formula; space group; functional; solar absorptance at zero transmittance [%]; fraction of daylight transmitted by a 10-nm-thick film [%]; hyperbolic bandwidth [eV]; mean interband ε″ (800–2500 nm)
Ba1 In1 Y1; #129; r2SCAN; 53; 29; 0.00; 19